Within GGA-PBE, Zr2CrSi6 [No. 21] is found to have a cell volume of 272.8 Å³ and a number of atoms in the cell of 18.
Within GGA-PBE, Lu6Co2In [Immm] is found to have a cell volume of 843.5 Å³, a number of atoms in the cell of 36 and a volume per atom of 23.43 Å³.
Ag2MgSnS3Se [No. 8] was studied in vdW-DF3-opt1, where its cell volume (16 atoms) equals 387.1 Å³.
FePb2 [No. 136] was studied in HSE (remark: not the ground state; doubtful: the cell isn't fully relaxed), where its cell volume equals 163.4 Å³ and its number of formula units Z equals 2.
Within MACE-MPA-0 (machine-learned potential), NaLi7O8 [No. 44] is found to have a cell volume (32 atoms) of 342.7 Å³.
Cu6InSn [No. 123] was studied in GGA-PBEsol, where its cell volume equals 110.0 Å³ and its number of atoms in the cell equals 8.
Ba2Ag2Cu2Se3S [Cm] was studied in r²SCAN, where its cell volume (20 atoms) equals 477.6 Å³.
Within AM05, B2 TiPd is found to have a cell volume of 30.65 Å³ and a number of atoms in the cell of 2.